DFT results

| compound | symmetry | theory | lowest optical phonon frequency at Γ (imaginary shown as negative) [1/cm] | mean linear thermal expansivity at 300 K [ppm/°C] | mode-averaged Grüneisen parameter at T = 300 K | constant-pressure heat capacity at 300 K [J/(mol K)] | standard entropy at 298.15 K [J/(mol K)] |
|---|---|---|---|---|---|---|---|
| In3AlAs2P2 | Fmm2 | r2SCAN meta-GGA | 68.59 | 4.698 | 0.648 | 182.24 | 256.40 |
| CaNiBN | P4/nmm, #129 | DFT (PBEsol) | 144.7 | 9.746 | 1.462 | 78.36 | 74.56 |